Calculated properties

| formula | space group | functional | remark | result |
|---|---|---|---|---|
| HgTaNi2 | P4/mmm | hybrid DFT (HSE06) | - | unit-cell volume 59.52 Å³; number of formula units Z 1 |
| cobalt(III) bromide (CoBr3) | P63/mcm | rev-vdW-DF2 | - | unit-cell volume 202.0 Å³; number of formula units Z 2 |
| MgLa2SiO6 | C2/m | DFT (r2SCAN) | - | unit-cell volume 221.2 Å³; number of atoms in the cell 20; volume per atom 11.06 Å³ |
| Sr2SnBiP2 | P4mm | DFT (PBE) | - | unit-cell volume (6 atoms) 180.0 Å³; volume per atom 29.99 Å³ |
| HfSiC2 | P-4m2 | r²SCAN+rVV10 | - | unit-cell volume 51.94 Å³; number of formula units Z 1 |
| Bi4In2S9 | P-3c1 | HSE06+D3 | - | unit-cell volume (Z = 2) 738.6 Å³ |
| Co2Ni5RuGe2Si6 | P1 | MACE-MPA-0 (machine-learned potential) | - | unit-cell volume 188.4 Å³; number of atoms in the cell 16; volume per atom 11.77 Å³ |
| barium titanium borate (BaTi(BO3)2) | R-3c | r²SCAN+rVV10 | - | unit-cell volume (hexagonal axes, 60 atoms) 711.6 Å³ |
| C2H4N4 | Cc | r²SCAN+D3(BJ) | - | unit-cell volume (40 atoms) 371.6 Å³ |
| β1-trinickel silicide | - | vdW-DF-C09 | - | unit-cell volume (Z = 1) 41.76 Å³ |
| tantalum phosphide (TaP) | P63/mmc | DFT (PBEsol) | - | unit-cell volume (Z = 4) 124.5 Å³ |
| M-type lutetium tantalate | - | DFT (r2SCAN) | - | unit-cell volume (Z = 4) 286.0 Å³ |
| EuZnAlP2 | Cm | DFT (PBE) | - | unit-cell volume 198.4 Å³; number of formula units Z 2 |
| Au3CoNi2O6 | C2/m | HISS | not the ground state; doubtful | unit-cell volume (Z = 2) 269.9 Å³ |
| ZrRh2Au | P4/mmm | PET-OMat-S (machine-learned potential) | - | unit-cell volume 65.19 Å³; number of atoms in the cell 4; volume per atom 16.30 Å³ |
| Ni3PtAu2Cu9 | Cm | DFT (r2SCAN) | doubtful | unit-cell volume 378.7 Å³; number of atoms in the cell 30 |
| BaSnHf2O6 | Fm-3m | r²SCAN+rVV10 | - | unit-cell volume (40 atoms) 566.7 Å³; volume per atom 14.17 Å³ |
| Ga3In2As4Sb | Cm | SevenNet-0 (machine-learned potential) | - | unit-cell volume 544.5 Å³; number of atoms in the cell 20 |
| HfAsO4F | C2/m | DFT (PBEsol) | - | unit-cell volume (28 atoms) 356.6 Å³; volume per atom 12.74 Å³ |
| RhTi4S8 | C2/m | DFT (r2SCAN) | - | unit-cell volume 462.0 Å³; number of formula units Z 2; volume per atom 17.77 Å³ |
| SrGeBr6 | Fm-3m | DFT (PBEsol) | - | unit-cell volume (Z = 4) 1310 Å³ |
| Ag6Cu3AlIn2 | C2/m | DFT (r2SCAN) | - | unit-cell volume (Z = 2) 391.9 Å³; volume per atom 16.33 Å³ |
| CdMg3S2Te2 | Pm | hybrid DFT (HSE06) | - | unit-cell volume 227.6 Å³; number of formula units Z 1; volume per atom 28.45 Å³ |
| In2TeSe | R3m | PET-OMat-S+D3(BJ) (machine-learned potential) | - | unit-cell volume (hexagonal axes) 387.5 Å³; number of formula units Z 3 |
| YScZrO5 | P-1 | DFT (r2SCAN) | - | unit-cell volume 403.8 Å³; number of formula units Z 4 |
| NaGaSb | C2/m | PET-OMat-S (machine-learned potential) | - | unit-cell volume (Z = 4) 348.8 Å³ |
| Sr3In4O9 | R32 | N12 | - | unit-cell volume (hexagonal axes, Z = 3) 695.2 Å³; volume per atom 14.48 Å³ |
| Y7SnN7 | P4/mmm | DFT (r2SCAN) | - | unit-cell volume (Z = 1) 233.4 Å³; volume per atom 15.56 Å³ |
| IrOTe | P3m1 | MACE-MPA-0 (machine-learned potential) | - | unit-cell volume (3 atoms) 54.98 Å³ |
| TiGe3O8 | Cmmm | DFT (PBE) | - | unit-cell volume (24 atoms) 243.9 Å³; volume per atom 10.16 Å³ |
| Tc3Si | Fm-3m | DFT (r2SCAN) | - | unit-cell volume 220.0 Å³; number of formula units Z 4; volume per atom 13.75 Å³ |
| LaRhAsF | P4/nmm | DFT (r2SCAN) | - | unit-cell volume 142.2 Å³; number of atoms in the cell 8 |